crystal & space group & method & result \\
\hline
Fe2Nb3 & P4/mmm & r2SCAN & energy above hull 94 meV/atom; cohesive energy 5.66 eV/atom; states at Fermi level 0.81 per eV per atom; unenhanced Sommerfeld coefficient 9.55 mJ/(mol K²); density 8.41 g/cm³ \\
La2CuGe3 & Fmmm & r2SCAN & energy above hull 0.0 meV/atom; cohesive energy 4.72 eV/atom; states at Fermi level 0.32 per eV per atom; unenhanced Sommerfeld coefficient 4.44 mJ/(mol K²); density 6.85 g/cm³ \\
Fe4PdPt3 & Pmmm & r2SCAN & energy above hull 3 meV/atom; cohesive energy 5.26 eV/atom; states at Fermi level 0.62 per eV per atom; unenhanced Sommerfeld coefficient 11.68 mJ/(mol K²); density 13.7 g/cm³; formation energy with spin-orbit coupling -0.277 eV/atom \\
Ti3FeIr2 & P4/mmm & r2SCAN & energy above hull 39 meV/atom; cohesive energy 6.22 eV/atom; states at Fermi level 0.54 per eV per atom; unenhanced Sommerfeld coefficient 7.56 mJ/(mol K²); density 11.25 g/cm³; formation energy with spin-orbit coupling -0.722 eV/atom \\
Fe2TaB4 & Immm & r2SCAN & energy above hull 34 meV/atom; cohesive energy 6.45 eV/atom; states at Fermi level 0.31 per eV per atom; unenhanced Sommerfeld coefficient 5.04 mJ/(mol K²); density 9.23 g/cm³; formation energy with spin-orbit coupling -0.442 eV/atom \\
Na2InUTe4 & P2/m & r²SCAN+rVV10 & energy above hull 35 meV/atom; cohesive energy 3.53 eV/atom; states at Fermi level 0.20 per eV per atom; unenhanced Sommerfeld coefficient 3.76 mJ/(mol K²); density 6.02 g/cm³; formation energy with spin-orbit coupling -0.908 eV/atom \\
Al4Ag8Sr & I4/mmm & r2SCAN & energy above hull 0.0 meV/atom; cohesive energy 3.19 eV/atom; states at Fermi level 0.28 per eV per atom; unenhanced Sommerfeld coefficient 8.5 mJ/(mol K²); density 7.44 g/cm³ \\
Mn2Rb3Se4 & C2/c & r²SCAN+rVV10 & energy above hull 41 meV/atom; cohesive energy 3.41 eV/atom; states at Fermi level 0.30 per eV per atom; unenhanced Sommerfeld coefficient 6.39 mJ/(mol K²); density 4.03 g/cm³ \\
SnTi4C2 & R-3m & r2SCAN & energy above hull 71 meV/atom; cohesive energy 6.05 eV/atom; states at Fermi level 0.46 per eV per atom; unenhanced Sommerfeld coefficient 7.63 mJ/(mol K²); density 5.56 g/cm³; formation energy with spin-orbit coupling -0.736 eV/atom \\
NiTiSrAs2 & I-4m2 & r2SCAN & energy above hull 21 meV/atom; cohesive energy 4.38 eV/atom; states at Fermi level 0.09 per eV per atom; unenhanced Sommerfeld coefficient 1.05 mJ/(mol K²); density 5.62 g/cm³ \\
IrY6Si2 & P-62m & r2SCAN & energy above hull 64 meV/atom; cohesive energy 5.24 eV/atom; states at Fermi level 0.55 per eV per atom; unenhanced Sommerfeld coefficient 11.70 mJ/(mol K²); density 5.74 g/cm³; formation energy with spin-orbit coupling -0.667 eV/atom \\
GaCo8Fe4Si3 & R-3m & r2SCAN & energy above hull 0.0 meV/atom; cohesive energy 4.97 eV/atom; states at Fermi level 0.15 per eV per atom; unenhanced Sommerfeld coefficient 5.8 mJ/(mol K²); density 7.96 g/cm³ \\
Cu2TiMg & P4/mmm & r2SCAN & energy above hull 48 meV/atom; cohesive energy 3.62 eV/atom; states at Fermi level 0.52 per eV per atom; unenhanced Sommerfeld coefficient 4.88 mJ/(mol K²); density 5.57 g/cm³ \\
VTaP & Pnma & r2SCAN & energy above hull 0.0 meV/atom; cohesive energy 6.25 eV/atom; states at Fermi level 0.57 per eV per atom; unenhanced Sommerfeld coefficient 4.05 mJ/(mol K²); density 10.55 g/cm³; formation energy with spin-orbit coupling -0.911 eV/atom \\
In2Zn2Pd4Ba3 & P-3m1 & r2SCAN & energy above hull 118 meV/atom; cohesive energy 3.28 eV/atom; states at Fermi level 0.36 per eV per atom; unenhanced Sommerfeld coefficient 9.5 mJ/(mol K²); density 6.75 g/cm³ \\
Sn3Zn2Ca3 & Cmcm & r2SCAN & energy above hull 41 meV/atom; cohesive energy 2.96 eV/atom; states at Fermi level 0.18 per eV per atom; unenhanced Sommerfeld coefficient 3.44 mJ/(mol K²); density 4.95 g/cm³; formation energy with spin-orbit coupling -0.590 eV/atom \\